Computed values

- Hf₂Nb₃Pt intermetallic in R-3m, No. 166: PBEsol+DMFT electronic specific heat coefficient Cel/T 10.734 mJ/(mol K²)
- yttrium magnesium rhodium antimonide YMgRh₄Sb₂ in R-3m, No. 166: r²SCAN energy above the convex hull 77 meV/atom, E_coh 4.76 eV per atom, DOS(EF) 0.53 per eV per atom, bare electronic specific heat coefficient γ 9.92 mJ/(mol K²), mass per unit volume 9.14 g/cm3, SOC-corrected formation energy -0.668 eV per atom
- TmNiAl₂ intermetallic in Cmcm, No. 63: r²SCAN energy above the convex hull 0.0 meV/atom, DOS(EF) 0.39 per eV per atom, bare electronic specific heat coefficient γ 3.64 mJ/(mol K²), mass per unit volume 6.86 g/cm3
- KBeP3O9 in P212121: r²SCAN CV at 50 K 42 J/(mol K), CV at 100 K 91 J/(mol K), CV at 200 K 164 J/(mol K), CV at 298 K 214 J/(mol K), CV at 600 K 293 J/(mol K), CV at 1000 K 325 J/(mol K)
- Ti₄FeCo intermetallic in P4/mmm, No. 123: r²SCAN energy above the convex hull 46 meV/atom, E_coh 4.86 eV per atom, DOS(EF) 0.94 per eV per atom, bare electronic specific heat coefficient γ 13.38 mJ/(mol K²), mass per unit volume 5.88 g/cm3
- AgNi2VS4 in P-42m: r²SCAN CV at 50 K 51.2 J/(mol K), CV at 100 K 100.0 J/(mol K), CV at 200 K 156.8 J/(mol K), CV at 298 K 177.6 J/(mol K), CV at 600 K 193.6 J/(mol K), CV at 1000 K 197.6 J/(mol K)
- dysprosium molybdenum boride DyMoB₄ in Pbam, No. 55: r²SCAN CV at 50 K 10.2 J/(mol K), CV at 100 K 31.8 J/(mol K), CV at 200 K 69.6 J/(mol K), CV at 298 K 97.8 J/(mol K), CV at 600 K 132.0 J/(mol K), CV at 1000 K 142.8 J/(mol K)
- nickel(IV) oxide (NiO2) in Fm-3m, No. 225: PBEsol+DMFT electronic specific heat coefficient Cel/T 8.028 mJ/(mol K²)
- Co₂AuSn₄ intermetallic in R-3m, No. 166, at 5 GPa: PBEsol+DMFT electronic specific heat coefficient Cel/T 9.674 mJ/(mol K²)
- Nb₁₄VGa intermetallic in P4/mmm, No. 123: r²SCAN energy above the convex hull 48 meV/atom, E_coh 6.13 eV per atom, DOS(EF) 1.26 per eV per atom, bare electronic specific heat coefficient γ 47.5 mJ/(mol K²), mass per unit volume 8.36 g/cm3
- In₂Ag₂Se₃S in C2, No. 5: r2SCAN+rVV10 CV at 50 K 88.0 J/(mol K), CV at 100 K 142.4 J/(mol K), CV at 200 K 180.0 J/(mol K), CV at 298 K 190.4 J/(mol K), CV at 600 K 196.8 J/(mol K), CV at 1000 K 198.4 J/(mol K)
- half-Heusler NiTiSb, (110) surface, 6.2 Å film: PBEsol+DMFT electronic specific heat coefficient Cel/T 10.932 mJ/(mol K²)
- Cs6TaP4 in P63mc: r2SCAN+rVV10 energy above the convex hull 24 meV/atom, E_coh 3.06 eV per atom, DOS(EF) 0.67 per eV per atom, bare electronic specific heat coefficient γ 17.3 mJ/(mol K²), mass per unit volume 4.18 g/cm3, SOC-corrected formation energy -0.592 eV per atom
- Y5Sc3Sb8 in R-3m: r2SCAN+rVV10 energy above the convex hull 14 meV/atom, E_coh 4.83 eV per atom, DOS(EF) 0.12 per eV per atom, bare electronic specific heat coefficient γ 4.5 mJ/(mol K²), mass per unit volume 5.78 g/cm3, SOC-corrected formation energy -1.289 eV per atom
- yttrium antimonide Y₄Sb₃ in I-43d, No. 220: r2SCAN+rVV10 CV at 50 K 74.9 J/(mol K), CV at 100 K 135.1 J/(mol K), CV at 200 K 163.1 J/(mol K), CV at 298 K 169.4 J/(mol K), CV at 600 K 173.6 J/(mol K), CV at 1000 K 174.3 J/(mol K)
- barium scandium telluride BaScTe₂ in R-3m, No. 166: r2SCAN+rVV10 energy above the convex hull 88 meV/atom, E_coh 4.51 eV per atom, DOS(EF) 0.60 per eV per atom, bare electronic specific heat coefficient γ 5.68 mJ/(mol K²), mass per unit volume 5.60 g/cm3, SOC-corrected formation energy -1.642 eV per atom